Calculated properties

Calculations on F10 Hg1 In2 Zn1 (P-1) with HSE06 yield an average distance between Hg and its 6 nearest neighbours of 2.311 Å.